r2SCAN meta-GGA gives BaPdGa4 (Pmma) a free-carrier plasma frequency of 4.35 eV, an rms band velocity at the Fermi level of 7.37 ×10⁵ m/s, a λ × ρ0 of 20.0 ×10⁻¹⁶ Ω m², a minimum plasma frequency of 3.89 eV, a maximum Drude plasma frequency of 4.81 eV and a resistivity–mean free path product along the best axis of 17.2 ×10⁻¹⁶ Ω m².

HSE06 hybrid DFT gives Pd₃Pt₅Se₈ (P4̄, tetragonal) a net spin moment of 0.0 μ_B/atom.

r2SCAN with HSE06 band edges gives a Ti₃Rh₅/Ga₂AsSb(001) stack (remark: this method failed its lab check) a Schottky barrier height for electrons of 0.10 eV and a Schottky barrier height for holes of 0.31 eV.

r2SCAN+DMFT at 600 K, paramagnetic gives LiCa₂NiN₂ (P4₂/mnm, tetragonal) (double counting: following, bands: r2scan, kelvin: 600) a DMFT gap in the paramagnetic phase of 1.2 eV, a largest persistent on-site moment along one axis in the paramagnetic DMFT solution of 0.82 μB and a maximum instantaneous local moment along a single axis (DMFT) of 1.08 μB.

r2SCAN+rVV10 gives silver aluminium diselenide (P4₂/m, tetragonal) (at T = 300 K) a 100 × F_cubic/F_harmonic at classical thermal displacements of 20, a four-phonon scattering as a percentage of all scattering of heat-carrying phonons of 25 and a coherence contribution to lattice thermal conductivity in percent of 5.

DFT (PBEsol) gives CuIrS₂ (P2₁/m, monoclinic) (remark: doubtful) a one-third of the trace of the high-frequency dielectric tensor of 14.14 and a static refractive index n(0) averaged over directions of 3.761.

HSE06 hybrid DFT predicts that a F–Zr defect pair (F_O–Zr_La) in A-lanthanum sesquioxide has a binding energy of the complex ((F_O-Zr_La)²⁺ from F_O¹⁺ + Zr_La¹⁺, > 0 is attractive) of 0.05 eV and a binding energy of the complex ((F_O-Zr_La)⁰ from F_O¹⁺ + Zr_La¹⁻, > 0 is attractive) of 0.34 eV.

r2SCAN meta-GGA gives Ca₂MgGe₂ (P4/mbm, tetragonal) a net spin moment of 0.1 μ_B/atom.

PBEsol+DMFT gives the (100) surface of FeIr2 (C2/m) (4.7 Å film) (remark: not the ground state) a largest long-lived d-shell local moment in the paramagnetic state of 1.692 μB, a largest unscreened (instantaneous) d-shell local moment of 2.347 μB and a quasiparticle mass enhancement of 2.531.

r2SCAN + spin-orbit coupling gives Pb₃TiO₆ (Cmc2₁, orthorhombic) (remark: The undoped crystal's own electrons and holes change the coefficient by 10 μV/K or more up to 10¹⁸ per cm³ at 900 K, and the second set's often at heavier doping and lower temperature too. Those values hang on the gap, and on giving electrons and holes the same relaxation time. r2SCAN usually makes a gap too narrow. HSE06 gives these bands a gap of 1.93 eV) a ratio of electrical conductivity to relaxation time at 900 K without doping of 0.0019 ×10¹⁸ per Ω m s.

r2SCAN+rVV10 gives Na₃PaPu₃Se₈ (R3̄m, rhombohedral) a mean Na Bader volume of 9.7 Å³, a mean Pa Bader volume of 21.0 Å³, a mean Pu Bader volume of 21.7 Å³ and a mean Se Bader volume of 37.9 Å³.

r2SCAN meta-GGA predicts that Fe₃Co₄PdB₈ (P1, triclinic) has a N(E) within ~0.4 eV of EF of 0.450 states/eV per atom, a spin polarisation near the Fermi level of -36.49 % and a maximum local spin moment of 1.712 μB.